CeNd2PmN4 (P2/m) was studied in r2SCAN, where its net moment μ_net not counting the 4f electrons of Nd and Pm equals 0.47 μB per formula unit, its M excluding Nd 4f and Pm 4f contributions equals 0.041 T and its Fermi-level spin polarisation, percent, with the Nd and Pm 4f moments excluded equals 72.